Task: estimate the r2SCAN meta-GGA result for Ca5AuPb4 (#123).
Answer: energy above the ground-state hull 3 meV per atom, energy of cohesion 3.21 eV atom⁻¹, total density of states (TDOS) at E_F 0.37 per eV per atom, unenhanced Sommerfeld coefficient γ 8.8 mJ/(mol K²), density 7.20 g cm⁻³ and ΔE_f with SOC -0.720 eV atom⁻¹